Simulation summary

## RuRhLa$_{2}$O$_{8}$ (P$\bar{1}$)
DFT (r2SCAN) results
24 component of the elastic stiffness tensor in Voigt notation: -3.1 GPa
25 component of the elastic stiffness tensor in Voigt notation: -1.4 GPa
26 component of the elastic stiffness tensor in Voigt notation: -24.4 GPa
34 component of the elastic stiffness tensor in Voigt notation: 7.6 GPa
35 component of the elastic stiffness tensor in Voigt notation: 19.6 GPa
36 component of the elastic stiffness tensor in Voigt notation: 11.0 GPa

## Cr$_{2}$Te$_{4}$O$_{11}$ (P2$_{1}$/c)
r²SCAN+U results
11 component of the elastic stiffness tensor in Voigt notation: 103 GPa
12 component of the elastic stiffness tensor in Voigt notation: 22.3 GPa
13 component of the elastic stiffness tensor in Voigt notation: 18.6 GPa
22 component of the elastic stiffness tensor in Voigt notation: 108 GPa
23 component of the elastic stiffness tensor in Voigt notation: 62.5 GPa
33 component of the elastic stiffness tensor in Voigt notation: 123 GPa

## RuZrBa$_{2}$O$_{6}$ (Fm$\bar{3}$m)
DFT (r2SCAN) results
11 component of the elastic stiffness tensor in Voigt notation: 321 GPa
12 component of the elastic stiffness tensor in Voigt notation: 99.8 GPa
44 component of the elastic stiffness tensor in Voigt notation: 80.4 GPa

## Hf4In2CP (P-3m1)
DFT (r2SCAN) results
11 component of the elastic stiffness tensor in Voigt notation: 231 GPa
12 component of the elastic stiffness tensor in Voigt notation: 69.1 GPa
13 component of the elastic stiffness tensor in Voigt notation: 78.5 GPa
33 component of the elastic stiffness tensor in Voigt notation: 216 GPa
44 component of the elastic stiffness tensor in Voigt notation: 86.0 GPa
14 component of the elastic stiffness tensor in Voigt notation: 7.1 GPa

## CrSrAsO$_{6}$ (P312)
r²SCAN+U results
11 component of the elastic stiffness tensor in Voigt notation: 261 GPa
12 component of the elastic stiffness tensor in Voigt notation: 133 GPa
13 component of the elastic stiffness tensor in Voigt notation: 55.8 GPa
33 component of the elastic stiffness tensor in Voigt notation: 131 GPa
44 component of the elastic stiffness tensor in Voigt notation: 40.7 GPa
15 component of the elastic stiffness tensor in Voigt notation: -24.6 GPa

## NO$_{3}$Br (P2$_{1}$2$_{1}$2$_{1}$)
r²SCAN+rVV10 results
11 component of the elastic stiffness tensor in Voigt notation: 14.0 GPa
12 component of the elastic stiffness tensor in Voigt notation: 14.0 GPa
13 component of the elastic stiffness tensor in Voigt notation: 8.4 GPa
22 component of the elastic stiffness tensor in Voigt notation: 18.2 GPa
23 component of the elastic stiffness tensor in Voigt notation: 1.9 GPa
33 component of the elastic stiffness tensor in Voigt notation: 70.1 GPa

## RhLaS$_{3}$ (Pnma)
DFT (r2SCAN) results
44 component of the elastic stiffness tensor in Voigt notation: 49.5 GPa
55 component of the elastic stiffness tensor in Voigt notation: 43.3 GPa
66 component of the elastic stiffness tensor in Voigt notation: 66.1 GPa

## K2Hf2O5 (Pnna)
DFT (r2SCAN) results
11 component of the elastic stiffness tensor in Voigt notation: 200 GPa
12 component of the elastic stiffness tensor in Voigt notation: 88.0 GPa
13 component of the elastic stiffness tensor in Voigt notation: 45.1 GPa
22 component of the elastic stiffness tensor in Voigt notation: 187 GPa
23 component of the elastic stiffness tensor in Voigt notation: 68.6 GPa
33 component of the elastic stiffness tensor in Voigt notation: 116 GPa

## Ba3ScP3 (Pnma)
r²SCAN+rVV10 results
44 component of the elastic stiffness tensor in Voigt notation: 26.0 GPa
55 component of the elastic stiffness tensor in Voigt notation: 21.5 GPa
66 component of the elastic stiffness tensor in Voigt notation: 15.4 GPa

## CoSnS (Pmn21)
DFT (r2SCAN) results
11 component of the elastic stiffness tensor in Voigt notation: 165 GPa
12 component of the elastic stiffness tensor in Voigt notation: 106 GPa
13 component of the elastic stiffness tensor in Voigt notation: 51.7 GPa
22 component of the elastic stiffness tensor in Voigt notation: 195 GPa
23 component of the elastic stiffness tensor in Voigt notation: 62.8 GPa
33 component of the elastic stiffness tensor in Voigt notation: 256 GPa

## ZnNiMn (Imm2)
DFT (r2SCAN) results
44 component of the elastic stiffness tensor in Voigt notation: 110 GPa
55 component of the elastic stiffness tensor in Voigt notation: 77.8 GPa
66 component of the elastic stiffness tensor in Voigt notation: 120 GPa

## PbGa$_{5}$Ba$_{5}$ (P$\bar{6}$m2)
DFT (r2SCAN) results
11 component of the elastic stiffness tensor in Voigt notation: 55.1 GPa
12 component of the elastic stiffness tensor in Voigt notation: 10.1 GPa
13 component of the elastic stiffness tensor in Voigt notation: 24.9 GPa
33 component of the elastic stiffness tensor in Voigt notation: 57.3 GPa
44 component of the elastic stiffness tensor in Voigt notation: 20.7 GPa

## Zn$_{3}$Ir$_{4}$Nb (P4/mmm)
DFT (r2SCAN) results
11 component of the elastic stiffness tensor in Voigt notation: 395 GPa
12 component of the elastic stiffness tensor in Voigt notation: 129 GPa
13 component of the elastic stiffness tensor in Voigt notation: 210 GPa
33 component of the elastic stiffness tensor in Voigt notation: 324 GPa
44 component of the elastic stiffness tensor in Voigt notation: 126 GPa
66 component of the elastic stiffness tensor in Voigt notation: 75.9 GPa

## AuRu$_{3}$Sc$_{4}$ (P4/mmm)
DFT (r2SCAN) results
11 component of the elastic stiffness tensor in Voigt notation: 224 GPa
12 component of the elastic stiffness tensor in Voigt notation: 110 GPa
13 component of the elastic stiffness tensor in Voigt notation: 103 GPa
33 component of the elastic stiffness tensor in Voigt notation: 221 GPa
44 component of the elastic stiffness tensor in Voigt notation: 56.5 GPa
66 component of the elastic stiffness tensor in Voigt notation: 66.8 GPa

## AlIn$_{2}$ (C2/c)
DFT (r2SCAN) results
44 component of the elastic stiffness tensor in Voigt notation: 7.8 GPa
55 component of the elastic stiffness tensor in Voigt notation: 10.9 GPa
66 component of the elastic stiffness tensor in Voigt notation: 9.5 GPa
15 component of the elastic stiffness tensor in Voigt notation: 0.1 GPa
25 component of the elastic stiffness tensor in Voigt notation: 1.1 GPa
35 component of the elastic stiffness tensor in Voigt notation: -3.5 GPa

## CuRhLa$_{2}$As$_{2}$O$_{2}$ (P$\bar{4}$m2)
DFT (r2SCAN) results
11 component of the elastic stiffness tensor in Voigt notation: 172 GPa
12 component of the elastic stiffness tensor in Voigt notation: 62.0 GPa
13 component of the elastic stiffness tensor in Voigt notation: 68.3 GPa
33 component of the elastic stiffness tensor in Voigt notation: 106 GPa
44 component of the elastic stiffness tensor in Voigt notation: 37.8 GPa
66 component of the elastic stiffness tensor in Voigt notation: 45.8 GPa

## C$_{12}$H$_{12}$ClNO$_{3}$ (P$\bar{1}$)
r²SCAN+rVV10 results
45 component of the elastic stiffness tensor in Voigt notation: -3.2 GPa
46 component of the elastic stiffness tensor in Voigt notation: 1.1 GPa
56 component of the elastic stiffness tensor in Voigt notation: -1.2 GPa

## Co$_{3}$Y$_{3}$Si$_{7}$ (Amm2)
DFT (r2SCAN) results
11 component of the elastic stiffness tensor in Voigt notation: 211 GPa
12 component of the elastic stiffness tensor in Voigt notation: 76.3 GPa
13 component of the elastic stiffness tensor in Voigt notation: 89.3 GPa
22 component of the elastic stiffness tensor in Voigt notation: 227 GPa
23 component of the elastic stiffness tensor in Voigt notation: 98.3 GPa
33 component of the elastic stiffness tensor in Voigt notation: 239 GPa

## InAgS$_{2}$ (R$\bar{3}$m)
DFT (r2SCAN) results
11 component of the elastic stiffness tensor in Voigt notation: 81.7 GPa
12 component of the elastic stiffness tensor in Voigt notation: 33.5 GPa
13 component of the elastic stiffness tensor in Voigt notation: 43.3 GPa
33 component of the elastic stiffness tensor in Voigt notation: 209 GPa
44 component of the elastic stiffness tensor in Voigt notation: 0.8 GPa
14 component of the elastic stiffness tensor in Voigt notation: 4.7 GPa

## GaCu$_{2}$Mg$_{3}$Y$_{3}$ (P$\bar{6}$2m)
DFT (r2SCAN) results
11 component of the elastic stiffness tensor in Voigt notation: 84.9 GPa
12 component of the elastic stiffness tensor in Voigt notation: 38.8 GPa
13 component of the elastic stiffness tensor in Voigt notation: 63.1 GPa
33 component of the elastic stiffness tensor in Voigt notation: 62.9 GPa
44 component of the elastic stiffness tensor in Voigt notation: 48.6 GPa

## Cr$_{3}$K$_{2}$As$_{3}$ (Amm2)
DFT (r2SCAN) results
44 component of the elastic stiffness tensor in Voigt notation: 20.0 GPa
55 component of the elastic stiffness tensor in Voigt notation: 12.8 GPa
66 component of the elastic stiffness tensor in Voigt notation: 14.5 GPa

## GdCBr (C2/m)
r²SCAN+rVV10 results
44 component of the elastic stiffness tensor in Voigt notation: 8.0 GPa
55 component of the elastic stiffness tensor in Voigt notation: 10.3 GPa
66 component of the elastic stiffness tensor in Voigt notation: 23.3 GPa
15 component of the elastic stiffness tensor in Voigt notation: -2.1 GPa
25 component of the elastic stiffness tensor in Voigt notation: 0.9 GPa
35 component of the elastic stiffness tensor in Voigt notation: 0.3 GPa

## InPS$_{4}$ (P$\bar{1}$)
r²SCAN+rVV10 results
45 component of the elastic stiffness tensor in Voigt notation: 0.2 GPa
46 component of the elastic stiffness tensor in Voigt notation: -2.0 GPa
56 component of the elastic stiffness tensor in Voigt notation: 4.1 GPa

## KSi2BO6 (P212121)
DFT (r2SCAN) results
44 component of the elastic stiffness tensor in Voigt notation: 42.2 GPa
55 component of the elastic stiffness tensor in Voigt notation: 53.8 GPa
66 component of the elastic stiffness tensor in Voigt notation: 46.4 GPa

## TiPd5Sn (P4/mmm)
DFT (r2SCAN) results
11 component of the elastic stiffness tensor in Voigt notation: 222 GPa
12 component of the elastic stiffness tensor in Voigt notation: 124 GPa
13 component of the elastic stiffness tensor in Voigt notation: 132 GPa
33 component of the elastic stiffness tensor in Voigt notation: 211 GPa
44 component of the elastic stiffness tensor in Voigt notation: 83.2 GPa
66 component of the elastic stiffness tensor in Voigt notation: 88.0 GPa

## In$_{2}$Ag$_{4}$Mg (P6$_{3}$/mmc)
DFT (r2SCAN) results
11 component of the elastic stiffness tensor in Voigt notation: 103 GPa
12 component of the elastic stiffness tensor in Voigt notation: 80.8 GPa
13 component of the elastic stiffness tensor in Voigt notation: 40.8 GPa
33 component of the elastic stiffness tensor in Voigt notation: 138 GPa
44 component of the elastic stiffness tensor in Voigt notation: 19.0 GPa